Computed values

cesium vanadium tungsten sulfide (CsVW2S6) (P-62m), temperature: 300 by r²SCAN+rVV10 -> lattice contribution to the c-axis thermal conductivity at 300 K from Boltzmann transport theory at the r2SCAN level 0.91 W/(m·K)